DFT results

Formula, Symmetry, Method, Result
Ag2AlSbS4, P1, r2SCAN, electron effective mass at 20° from [1−10] 0.49 m_0; electron effective mass at 12° from [110] 0.76 m_0; effective mass of electrons at an angle of 5° to the normal of the ab plane 4.7 m_0
C22H25NO5S, P1, r2SCAN+rVV10, electron effective mass at 20° from [110] 18 m_0
LaTi4(PO4)6, P1, r2SCAN+U, effective mass of electrons at an angle of 10° to the normal of the ab plane 45 m_0
C16H14F2N2O2, P-1, r2SCAN+rVV10, electron effective mass at 16° from [101] 3.5 m_0; electron effective mass m* along a direction tilted 20° from the reciprocal axis b* 7.8 m_0; electron effective mass at 20° from the normal to the bc plane 37 m_0
AgSiTeO6, C2/c, r2SCAN, electron effective mass at 19° from [101] 2.1 m_0; electron effective mass at 17° from [10−1] 8.8 m_0; me*[010] 13 m_0
Sr5W3O14, Cc, r2SCAN, me* along a 1.2 m_0; me*[010] 1.3 m_0; effective electron mass in the c direction 19 m_0
Ba2HI2F, P-4m2, r2SCAN+rVV10, in-plane electron effective mass m*ab 0.42 m_0; effective electron mass in the c direction 1.3 m_0
alpha-Tl2TeO3, Pban, r2SCAN+rVV10, me* along a 0.50 m_0; me*[010] 0.61 m_0; effective electron mass in the c direction 1.0 m_0
Rb2NaZn2H5C4O14, P21/c, r2SCAN+rVV10, electron effective mass at 5° from the normal to the bc plane 0.60 m_0; electron effective mass at 5° from the c axis 0.68 m_0; me*[010] 0.73 m_0
C7H7NO4, Pna2_1, r2SCAN+rVV10, me* along a 1.9 m_0; me*[010] 8.6 m_0; effective electron mass in the c direction 18 m_0
Cs2VTe2Se, C2/m, r2SCAN+rVV10, electron effective mass at 25° from the normal to the bc plane 1.7 m_0; electron effective mass at 25° from the c axis 4.3 m_0; me*[010] 8.4 m_0
C12H8Cl2FeN4, P21/c, r2SCAN+rVV10, me* along a 1.6 m_0; me*[010] 5.4 m_0; effective electron mass along c* 13 m_0
cobalt hydroxychloride (Co2(OH)3Cl), C2/m, r2SCAN+U, me*[010] 37 m_0
gallium orthophosphate (GaPO4), C222_1, r2SCAN, me*[010] 0.53 m_0; me* along a 0.53 m_0; effective electron mass in the c direction 0.54 m_0
C14H18O6, P-1, r2SCAN+rVV10, electron effective mass at 7° from [1−1−1] 2.9 m_0; electron effective mass at 21° from [1−11] 5.1 m_0; electron effective mass at 17° from [110] 10 m_0
K4Mg2SnGe, Amm2, r2SCAN, me* along a 0.13 m_0; me*[010] 0.18 m_0; effective electron mass in the c direction 0.36 m_0
CaPbSiO5, C2/c, r2SCAN, electron effective mass at 14° from the c axis 0.50 m_0; me*[010] 0.57 m_0; electron effective mass at 14° from the normal to the bc plane 0.63 m_0
BaMn(SO4)2, P321, r2SCAN+U, in-plane electron effective mass m*ab 2.1 m_0; effective electron mass in the c direction 1.9 m_0
CsTl2SF, P2_1/m, r2SCAN+rVV10, me*[010] 0.22 m_0; electron effective mass at 2° from the c axis 0.34 m_0; electron effective mass at 2° from the normal to the bc plane 2.9 m_0
SrCuSbS3, Pbam, r2SCAN, effective electron mass in the c direction 0.51 m_0; me*[010] 0.52 m_0; me* along a 0.71 m_0
K3Ca2TaO6, C2/m, r2SCAN, electron effective mass at 5° from [101] 0.70 m_0; me*[010] 0.87 m_0; effective mass of electrons in the [10−1] direction 1.3 m_0
TlAcTeO6, P-31c, r2SCAN, in-plane electron effective mass m*ab 0.40 m_0; effective electron mass in the c direction 0.51 m_0
Rb3Cd2Cl2F5, I4/mmm, r2SCAN, in-plane electron effective mass m*ab 0.51 m_0; effective electron mass in the c direction 0.47 m_0
Rb5Au2OCl, Immm, r2SCAN+rVV10, me* along a 0.63 m_0; me*[010] 0.77 m_0; effective electron mass in the c direction 1.5 m_0